DFT results

We ran r2SCAN on Li substituting for Sn (site 1 of 3) in AuSn4Sb3 (Pmn21) (1 in 16) and found that its substitution energy E_sub is -0.8 eV.
When Nb substituting for Ti in Ti2In5 (P4/mbm) (1 in 8) is calculated with PBEsol, the substitution energy E_sub is 0.3 eV.
We ran r2SCAN+SOC on a phosphorus substitutional on tellurium (P_Te) (site 1 of 4) in Cd3STe2 (P1, No. 1) (1-in-8 replacement) (remark: doubtful: it includes the strain energy of another functional's geometry) and found that its substitution energy E_sub is 1.5 eV.
When an indium substitutional on zinc (In_Zn) in Au7Zn (Fm-3m, No. 225) (1-in-4 replacement) is calculated with MS-B86bl (remark: doubtful: it includes the strain energy of another functional's geometry), the substitution energy E_sub is -0.1 eV.
We ran PET-OMat-S (machine-learned potential) on K substituting for Ti in Ti3Sn (Pm-3m) (1 in 24) and found that its substitution energy E_sub is 3.7 eV.
We ran PBEsol on a cadmium substitutional on aluminum (Cd_Al) (12-fold site) in Mn3CoAl4 (P4/mmm, No. 123) (1-in-16 replacement) and found that its substitution energy E_sub is 1.6 eV.
We ran MACE-MPA-0 (machine-learned potential) on an indium substitutional on aluminum (In_Al) (site 1 of 3) in Hf2CoAl8 (Cmmm, No. 65) (1-in-24 replacement) and found that its substitution energy E_sub is 0.7 eV.
When a bismuth substitutional on zirconium (Bi_Zr) in ZrWMo2S8 (P3m1, No. 156) (1-in-4 replacement) is calculated with r2SCAN (remark: doubtful: it includes the strain energy of another functional's geometry), the substitution energy E_sub is 5.9 eV.